compound	symmetry	theory	result
Sn4AsSeS2	P2/m	r2SCAN+rVV10	unit cell volume 195.3 Å³; number of atoms in the cell 8; volume per atom 24.41 Å³
ordered Zr0.25Ti0.75FeH	#42	SOGGA11	volume of the conventional unit cell 494.2 Å³; number of atoms in the cell 48
Ca3Pd6Bi5	Immm	r²SCAN	unit cell volume (28 atoms) 639.5 Å³; volume per atom 22.84 Å³
Ru2P2Se	P21/c	r2SCAN+rVV10	unit cell volume (40 atoms) 610.4 Å³
RuNiW	#11	r²SCAN	conventional cell volume (24 atoms) 317.3 Å³
nickel monosilicide	#123	GGA-PBEsol	volume of the unit cell 21.99 Å³; number of formula units Z 1
AlCoCuMn	#216	r2SCAN+rVV10	unit cell volume 197.5 Å³; number of atoms in the cell 16
ZnTiSc2	#123	PET-MAD-S 1.6 (machine-learned potential)	unit cell volume 78.88 Å³; number of atoms in the cell 4; volume per atom 19.72 Å³